compound, symmetry, functional, result
CoPt3Ge2Si2, "Pm, monoclinic", vdW-DF-cx, cell volume V 119.9 Å³; number of atoms in the cell 8
AgSn4, "Ccce, orthorhombic", HSE06, unit cell volume 512.2 Å³; number of formula units Z 4; volume per atom 25.61 Å³
LiLuTe2, "R-3m, rhombohedral", r²SCAN, unit cell volume (hexagonal axes) 334.7 Å³; number of atoms in the cell 12
Sr2Cu2CdO2Se2, I4/mmm, HSE06, unit cell volume 330.3 Å³; number of formula units Z 2; volume per atom 18.35 Å³
Ti3W2MoC6, "R-3m, rhombohedral", r²SCAN, "cell volume V (hexagonal axes, 36 atoms) 364.7 Å³; volume per atom 10.13 Å³"
SnSi2CGe2, "P3m1, trigonal", rev-vdW-DF2, cell volume 110.4 Å³; number of atoms in the cell 6
1T-niobium ditelluride, "P-3m1, trigonal", r2SCAN+D3(BJ), unit-cell volume (3 atoms) 80.80 Å³
Ba2ZnSe3, "Cmc21, orthorhombic", r2SCAN+rVV10, cell volume V (24 atoms) 714.0 Å³; volume per atom 29.75 Å³
HgTe, P-3m1, r2SCAN+rVV10, conventional cell volume 135.4 Å³; number of atoms in the cell 4
WSI, F-43m, r²SCAN, volume of the unit cell (Z = 16) 1139 Å³; volume per atom 23.72 Å³
Mg2Au3Zn2, Cmmm, r²SCAN, conventional cell volume (14 atoms) 240.2 Å³; volume per atom 17.16 Å³
Ti2Co3Ni3, "P63/mmc, hexagonal", r²SCAN, volume of the conventional unit cell (Z = 2) 183.7 Å³
Mn2FeCo5, "I4/mmm, tetragonal", MACE-MPA-0 (machine-learned potential), unit cell volume 185.3 Å³; number of formula units Z 2
SeO2, P212121, r2SCAN+D3(BJ), unit cell volume 172.2 Å³; number of atoms in the cell 12
VSi, "Pnma, orthorhombic", PET-OMAD-S (machine-learned potential), unit cell volume 102.5 Å³; number of formula units Z 4; volume per atom 12.81 Å³
zinc-blende aluminum phosphide, "F-43m, cubic", B3LYP, unit-cell volume (8 atoms) 168.0 Å³; volume per atom 21.00 Å³
beryllium telluride (BeTe), "P-3m1, trigonal", r2SCAN+D3(BJ), unit cell volume (Z = 2) 93.79 Å³
Bi4GeSe7, "P-3m1, trigonal", r2SCANh, unit cell volume (12 atoms) 345.1 Å³; volume per atom 28.76 Å³
C10H18O2, "P21, monoclinic", r2SCAN+rVV10, conventional cell volume 459.0 Å³; number of formula units Z 2; volume per atom 7.650 Å³
InGaPAs, "Pm, monoclinic", SevenNet-l3i5 (machine-learned potential), cell volume V 200.3 Å³; number of formula units Z 2
Mo3Ni, "Pm-3m, cubic", EAM (force field), volume of the conventional unit cell 63.26 Å³; number of atoms in the cell 4
CdAlBiTe, "R3m, rhombohedral", PET-OMAD-S (machine-learned potential), unit cell volume (hexagonal axes) 394.9 Å³; number of atoms in the cell 12
rock-salt ZnO, Fm-3m, vdW-DF3-opt2, unit-cell volume 79.10 Å³; number of formula units Z 4
KBa3Bi4O12, "Pmm2, orthorhombic", r²SCAN, unit cell volume 322.8 Å³; number of atoms in the cell 20